Simulation summary

Q: What does r²SCAN give for MnIrB (space group Pm)?
A: The cell volume (Z = 12) is 415.1 Å³.

Task: estimate the r²SCANh result for Mg2CdTe3 (space group Cc).
Answer: cell volume 818.9 Å³, number of formula units Z 4 and volume per atom 34.12 Å³

Q: What does PBEsol give for Ba2SrY3Ag3In3 (space group Imm2)?
A: The cell volume is 678.5 Å³ and the number of formula units Z is 2.

Task: estimate the LDA+U result for matlockite-type BiOI.
Answer: cell volume 140.3 Å³, number of atoms in the cell 6 and volume per atom 23.38 Å³

Task: estimate the PBEsol result for Si3Ge3N8 (space group Pm).
Answer: cell volume 159.5 Å³, number of formula units Z 1 and volume per atom 11.39 Å³

Q: What does PBE+U+D3(BJ)-ATM give for HfTiSnSiO8 (space group I-4m2)?
A: The cell volume is 277.0 Å³, the number of formula units Z is 2 and the volume per atom is 11.54 Å³.

Q: What does r²SCAN+D3(BJ)-ATM give for Pt3CuAl2 (space group P3m1)?
A: The cell volume is 87.25 Å³, the number of formula units Z is 1 and the volume per atom is 14.54 Å³.

Task: estimate the PBEsol result for TaIrAl (space group P-62m).
Answer: cell volume (Z = 3) 138.2 Å³

Q: What does r²SCAN give for HfZrMo4 (space group F-43m)?
A: The cell volume is 434.6 Å³ and the number of formula units Z is 4.

Task: estimate the r²SCAN result for U2TaWN6 (space group P-1).
Answer: cell volume 238.6 Å³ and number of atoms in the cell 20

Task: estimate the r²SCAN result for Mn6GeSi (space group P4/mmm).
Answer: cell volume 99.44 Å³ and number of atoms in the cell 8

Task: estimate the r²SCAN+SOC result for TiMo2RuN2 (space group Imm2).
Answer: cell volume 140.8 Å³, number of formula units Z 2 and volume per atom 11.73 Å³

Q: What does PET-MAD-S 1.6 (machine-learned potential) give for Cd5ZnSe3Te3 (space group P3m1)?
A: The cell volume (Z = 1) is 370.7 Å³ and the volume per atom is 30.89 Å³.

Task: estimate the r²SCAN result for γ′-TiCo3 (remark: doubtful).
Answer: cell volume (Z = 1) 46.13 Å³ and volume per atom 11.53 Å³

Q: What does PBEsol give for Al3GaS2Se4 (space group Cm)?
A: The cell volume is 538.2 Å³, the number of formula units Z is 2 and the volume per atom is 26.91 Å³.

Q: What does r²SCAN give for Sb2S3 (space group P21/m)?
A: The cell volume is 263.1 Å³ and the number of formula units Z is 2.

Q: What does PBEsol give for LiBC (space group P6_3/mmc)?
A: The cell volume (Z = 2) is 45.20 Å³.

Task: estimate the PBE result for Co2AlPb2 (space group P-3m1).
Answer: cell volume 100.0 Å³ and number of formula units Z 1

Q: What does r²SCAN give for HfRhGe (space group Pnma)?
A: The cell volume (Z = 4) is 196.1 Å³ and the volume per atom is 16.34 Å³.

Task: estimate the rVV10 result for WOI4 (space group I4/m).
Answer: cell volume 376.4 Å³ and number of formula units Z 2

Task: estimate the r²SCAN result for Zr2Zn2Sn (space group P6_3/mmc).
Answer: cell volume (10 atoms) 208.1 Å³

Task: estimate the r²SCAN result for Sr2ZnInO5 (space group Cmc21).
Answer: cell volume 488.9 Å³ and number of atoms in the cell 36

Task: estimate the MACE-MPA-0 (machine-learned potential) result for K4ZnP2 (space group R-3m).
Answer: cell volume (hexagonal axes) 717.8 Å³ and number of atoms in the cell 21

Q: What does PBE+D3 give for In2B3P5 (space group Imm2)?
A: The cell volume is 325.8 Å³ and the number of formula units Z is 2.